Calculated properties

Tl₂Pb₃US₆ (C2/m) was studied in r²SCAN+rVV10, where its conventional cell volume equals 650.6 Å³ and its number of formula units Z equals 2. Ba₃YRh₂O₉ (P-3m1) was studied in DFT-r2SCAN, where its volume of the conventional unit cell (Z = 1) equals 208.4 Å³ and its volume per atom equals 13.89 Å³. Within DFT-PBEsol, PdPt₇Si₄ (I-42m) is found to have a volume of the unit cell (24 atoms) of 366.2 Å³ and a volume per atom of 15.26 Å³. Within DFT-r2SCAN, YNi₂Zn (Pmma) is found to have a unit cell volume of 127.2 Å³, a number of formula units Z of 2 and a volume per atom of 15.90 Å³.